Simulation summary

compound & symmetry & theory & remark & result \\
\hline
Heusler Ru$_{2}$SiV & - & DFT (PBEsol) & not the ground state & net moment per formula unit 0.84 μB \\
PbU & I4$_{1}$/amd, #141 & PBEsol+SOC & other calculations of this phase find no net moment & magnetic moment 2.54 μB/formula unit \\
Ba$_{3}$Gd$_{2}$P$_{4}$S$_{16}$ & Pbcn, #60 & BLYP & in its own antiferromagnetic order & net moment 0.00 μB/formula unit \\
Br$_{3}$Cl$_{16}$NaRb$_{4}$Sn$_{8}$Te & P1, #1 & HSEsol & - & magnetic moment per formula unit 0.00 μB \\
AgAl$_{2}$Co$_{2}$CuNi$_{2}$ & Cmmm, #65 & hybrid DFT (HSE06) & another spin order may be lower & magnetic moment 3.52 μB per formula unit \\
Sr2SnO4 & P42/ncm & DFT (r2SCAN) & - & total spin moment 0.00 μB per formula unit \\
Cs$_{2}$S & P4$_{2}$/mnm, #136 & DFT (PBE) & - & magnetic moment per formula unit 0.00 μB \\
AgAl$_{17}$Ca$_{7}$Se$_{32}$ & P1, #1 & DFT (r2SCAN) & - & net magnetic moment per f.u. 0.00 Bohr magnetons \\
BaMg7Zn56O64 & Cm & DFT (r2SCAN) & - & total magnetic moment per formula unit 0.00 μB \\
Pd2PtAl6 & P3m1 & DFT (r2SCAN) & - & total spin moment per formula unit 0.00 μB \\
Ni$_{2}$Sc$_{2}$Si & Fdd2, #43 & DFT (r2SCAN) & - & magnetic moment per formula unit 0.00 μB \\
Ni$_{2}$O$_{5}$Y$_{2}$ & Pbam, #55 & PBE+U & - & net moment per formula unit 0.00 μB \\
I$_{3}$RbTi & Pnma, #62 & r2SCAN+rVV10 & - & total magnetic moment 0.00 μB/formula unit \\
CrHfN$_{4}$Zr$_{2}$ & C2/m, #12 & DFT (PBEsol) & another spin order may be lower & total magnetic moment per formula unit 0.99 μB \\
LiNdS2 & Pm & DFT (r2SCAN) & 4f moments left out & net moment per formula unit 0.00 μB \\
RuIrCu2 & P-3m1 & DFT (r2SCAN) & - & magnetic moment per formula unit 0.00 μB \\
Ru$_{4}$SiTi$_{3}$ & R$\bar{3}$m, #166 & DFT (r2SCAN) & - & net magnetic moment 0.00 μB/formula unit \\
CuS$_{2}$Sc & P3m1, #156 & r2SCANh & - & net magnetic moment 0.00 μB per formula unit \\
FeVO$_{4}$·H$_{2}$O & P$\bar{1}$, #2 & r2SCAN+U & - & net magnetisation 0.00 μB per formula unit \\
GaLiOY$_{2}$ & P4/mmm, #123 & DFT (r2SCAN) & - & total magnetic moment 0.00 μB/formula unit \\
AgHg$_{2}$InSe$_{4}$ & I$\bar{4}$2m, #121 & DFT (r2SCAN) & - & magnetic moment 0.00 μB per formula unit \\
Co3Pt2 & C2/m & DFT (LDA) & another spin order may be lower & total magnetic moment 5.79 μB/formula unit \\
GeLi$_{2}$Te$_{2}$ & Pmn2$_{1}$, #31 & r2SCAN+rVV10 & - & magnetic moment 0.00 μB/formula unit \\
Hf$_{2}$MoO$_{8}$Ti & C222, #21 & optPBE-vdW & another spin order may be lower & net magnetisation 1.86 μB per formula unit \\